First-principles data

At the r2SCAN+DMFT at 600 K with a fixed double counting level, tetragonal ErMn4Si4Zr (P4/mmm, #123) (remark: 4f levels left out) shows a T_vis of a 10 nm metal film from DMFT of 27 %, a PM-phase bandgap Eg in the DMFT calculation of optical spectra of 0.0 eV, a ∫σ_DMFT(ω)dω/∫σ_band(ω)dω for ħω below 0.5 eV of 55 %, an optical absorption coefficient α at λ = 5000 nm (DMFT) of 23.4 per μm, a DMFT-calculated reflectivity R at λ = 5000 nm of 81 % and a solar-weighted absorptance of a smooth, flat surface from dynamical mean-field theory of 46.4 %.
According to r2SCAN+DMFT at 600 K with a fixed double counting, Heusler Co2FeGe (Fm-3m, #225) has a T_vis of a 10 nm metal film from DMFT of 27 %, a PM-phase bandgap Eg in the DMFT calculation of optical spectra of 0.0 eV, a ∫σ_DMFT(ω)dω/∫σ_band(ω)dω for ħω below 0.5 eV of 58 %, an optical absorption coefficient α at λ = 5000 nm (DMFT) of 23.1 per μm, a DMFT-calculated reflectivity R at λ = 5000 nm of 81 % and a solar-weighted absorptance of a smooth, flat surface from dynamical mean-field theory of 41.3 %.